{"formula": "Mg3SeS2", "sg": "Cc", "xc": "Boltzmann equation in r²SCAN+rVV10", "ratio of the best direction's lattice thermal conductivity to the worst's at 300 K by the Boltzmann equation in r2SCAN": 1.21, "lattice thermal conductivity in its worst direction at 300 K by the Boltzmann equation in r2SCAN [W/(m K)]": 11.58, "mean width of the phonons, as a share of their frequency, at 300 K by the Boltzmann equation in r2SCAN [%]": 0.70, "mean lattice thermal conductivity in r2SCAN with dispersion forces at 300 K [W/(m K)]": 12.82}
{"formula": "chromium(II) orthosilicate", "sg": "Fddd", "xc": "Boltzmann equation in r²SCAN+rVV10", "remark": "without scattering by spins", "ratio of the best direction's lattice thermal conductivity to the worst's at 300 K by the Boltzmann equation in r2SCAN": 3.02, "lattice thermal conductivity in its worst direction at 300 K by the Boltzmann equation in r2SCAN [W/(m K)]": 7.86, "mean lattice thermal conductivity at 300 K by the Boltzmann equation in r2SCAN [W/(m K)]": 16.69}
{"formula": "ordered Mg0.2Hg0.8Te", "sg": "I-4m2", "xc": "Boltzmann equation in r²SCAN", "remark": "without scattering by electrons", "ratio of the best direction's lattice thermal conductivity to the worst's at 300 K by the Boltzmann equation in r2SCAN": 1.32, "lattice thermal conductivity in its worst direction at 300 K by the Boltzmann equation in r2SCAN [W/(m K)]": 0.60, "mean lattice thermal conductivity at 300 K by the Boltzmann equation in r2SCAN [W/(m K)]": 0.72}